CaBrF [F-43m] by PBEsol+D3(BJ) => volume 21.1 Å3/atom
La4N2SSe2 [C2/m, #12], (010) slab, d_slab = 6.0 Å by r²SCAN => surface ionization potential (IP) 3.27 eV
CdZnSeTe [P3m1, #156], (0001)-plane biaxial strain: -3% by PET-MAD-S 1.6 (machine-learned potential) => min. optical phonon freq. at Γ (imag. as negative) 24.41 cm-1
AgCd2GaTe4 [I-42m, #121] by Boltzmann equation in r2SCAN+rVV10 => fractional contribution of intermode tunnelling to κ_ph at T = 300 K from the phonon Boltzmann equation in r2SCAN 4.00 %, κ_L,max/κ_L,min at 300 K (r2SCAN, BTE) 1.03, κ_lat along the lowest-conductivity axis (T = 300 K, BTE, r²SCAN) 2.04 W/m·K, mean phonon Γ/ω at 300 K (r2SCAN BTE) 3.00 %, average lattice thermal conductivity at 300 K from the Boltzmann transport equation with r2SCAN 2.06 W/m·K, average lattice thermal conductivity at 300 K for a grain size of 20 nm (r2SCAN+rVV10) 0.708 W/m·K
CaIrBi2 [P4/nmm, #129] by r2SCAN+rVV10 => ΔE_f -0.40 eV per atom
Sc3Mn2RhGe3 [Amm2, #38] by r²SCAN => K_0 107 GPa
Zn5SSe2Te2 [R3m, #160] by r²SCAN => min. optical phonon freq. at Γ (imag. as negative) 33.32 cm-1, mean phonon thermal conductivity κ_ph at a temperature of 300 K 8.852 W/m·K, in-plane (⊥ c) lattice thermal conductivity at 300 K 9.953 W/m·K, lattice thermal conductivity (κ_xx + κ_yy + κ_zz)/3 at 300 K with one isotope per element 9.178 W/m·K
barium metaantimonate (BaSb2O6) [P-31m, #162], C-on-O substitution by r2SCAN with HSE06 band edges (remark: further charges may be stable) => (-/0) level relative to the valence band maximum 4.04 eV, (-/0) level's depth below the conduction band minimum 0.79 eV, (2-/-) level relative to the valence band maximum 4.17 eV, (2-/-) level's depth below the conduction band minimum 0.66 eV
SrGa2Bi [P4/mmm, #123], with the lattice vectors of SrSn2Bi by HSE => min. optical phonon freq. at Γ (imag. as negative) -70.75 cm-1
CsRb3Ag2Bi2 [Pm] by r2SCAN+rVV10 => electric field gradient (EFG) V_zz at cesium nuclei -5.49 ×10²¹ V/m², electric field gradient asymmetry η at the cesium nucleus 0.10, magnitude of e²qQ/h at the Cs site 0.455 MHz, highest zero-field quadrupole resonance frequency of the Cs nuclei 0.097 MHz, electric field gradient (EFG) V_zz at silver nuclei -18.4 ×10²¹ V/m², electric field gradient asymmetry η at the silver nucleus 0.05
cubic beryllium telluride (110)/orthorhombic ruthenium diarsenide (010) interface by r2SCAN+rVV10 with HSE06 band edges => band offset VBM(BeTe) − VBM(RuAs2) 0.549 eV, band offset CBM(BeTe) − CBM(RuAs2) 1.93 eV
orthorhombic lanthanum gallium oxide [Pnma, #62], (001)-plane biaxial strain: +0.75% by HSE => theoretical bandgap 5.37 eV; vs measured: unstrained LaGaO3 (orthorhombic perovskite, Pnma): band gap = 4.4 eV
Ba2RuO3 [Immm, #71] by r²SCAN => stiffness coefficient c11 138 GPa, stiffness coefficient c12 70.4 GPa, stiffness coefficient c13 89.0 GPa, stiffness coefficient c22 130 GPa, stiffness coefficient c23 64.8 GPa, stiffness coefficient c33 169 GPa
Cs3AgF7 [P4/mbm, #127] by r²SCAN => Curie point 0.97 K, magnetic transition temperature (MFA) 1.2 K, Curie–Weiss temperature 1.2 K, spin-wave bandwidth 1.5 meV
SrNi2Zn [R-3m, #166] by r²SCAN => shortest Ni–Zn bond length 2.41 Å, shortest Sr–Ni bond length 2.86 Å
NaSnN [P63mc] by r2SCAN+rVV10 shifted to the HSE06 gap => theoretical absorption onset energy minus bandgap 0.50 eV, E_onset (direct absorption, α = 10/μm) 2.83 eV, α_dir(589 nm) 0.00 per μm, theoretical maximum power conversion efficiency of a 0.5 μm thick solar cell from direct absorption 11.8 %